Within r2SCAN shifted to the HSE06 gap, AlCr2S6V (R3) is found to have a calculated offset of the absorption onset above the band gap of 0.25 eV, a direct absorption edge (α = 10 μm⁻¹) of 2.00 eV, an absorption coefficient at 589 nm from direct transitions of 8.4 per μm and an ideal PCE at 0.5 μm absorber thickness (direct transitions only) of 22.7 %.
Within DFT (r2SCAN), alpha-AlAsO4 is found to have a magnetic moment per atom of 0.00 Bohr magnetons per atom.
Within hybrid DFT (HSE06), the AgCuIn2Se4(001) surface (I-4) (a half layer of Se termination above AgIn, from the bulk band edges) is found to have a surface ionisation energy of 5.11 eV.
Within BEEF-vdW, a V_N^{0} center in N2OZr8 (C2/m) (33-atom simulation cell, with respect to the elemental phases) (remark: doubtful: it includes the strain energy of another functional's geometry) is found to have an E_f of 3.94 eV.
Within r2SCAN+rVV10 with HSE06 band edges, a Mg_Sn center in orthorhombic SeSn (Pnma) (in the growth limit that most favours this defect) is found to have an energy of formation for net charge 0 with the electron chemical potential at the VBM of 0.92 eV.
BeSc2Te4 (Fd-3m) was studied in r2SCAN+rVV10, where its magnetic moment per atom equals 0.00 Bohr magnetons per atom.
A V_S center in Cu2MgS2Se2Si (Fmm2) was studied in r2SCAN with HSE06 band edges, where its zero-phonon line (ZPL) for electron capture at q = +2 equals 1.44 eV, its relaxation energy for electron capture in charge state +2 equals 0.28 eV, its ⟨ħω⟩ (e⁻ capture, initial q = +2) equals 32 meV, its lower-bound Huang-Rhys factor for capture of an electron by the defect with charge +2 equals 8.6, its classical barrier for nonradiative electron capture in the +2 charge state equals 1.23 eV and its luminescence peak if a centre of charge +2 captures an electron radiatively equals 1.16 eV.
CaF6NiSr (P-31c) was studied in r2SCAN+U and HSE06, where its maximum polar-mode LO frequency ω_LO equals 489 cm⁻¹.
Within DFT (r2SCAN), Sc3Rh4P4 (Immm) is found to have a number of electrons in occupied 3d states per Sc atom of 1.9, a scandium 3d band centre (filled states only, Fermi level at zero) of -2.72 eV, a number of electrons in occupied 4d states per Rh atom of 8.2, a rhodium 4d band centre (filled states only, Fermi level at zero) of -3.32 eV, a number of electrons in occupied 3p states per P atom of 3.7 and a phosphorus 3p band centre (filled states only, Fermi level at zero) of -4.82 eV.
Within hybrid DFT (HSE06), KP2S7V (C2) is found to have a calculated electronic band gap of 2.44 eV.
Within DFT (r2SCAN), the ordered BeSiAs1.5P0.5(100) surface (C2) (a half layer of As termination above BeSi) is found to have a depth of empty surface states below the conduction band minimum of 0.55 eV and a mean tensile surface stress (τ_11 + τ_22)/2 of 1.2 N/m.
Within LC-ωPBE, ordered Cs0.5Rb0.5NaSe0.5S0.5 (Imm2) (remark: doubtful: it includes the strain energy of another functional's geometry) is found to have a mixing energy relative to CsRbNa2S2 and CsRbNa2Se2 in the P4mm structure of 3.967 meV per atom.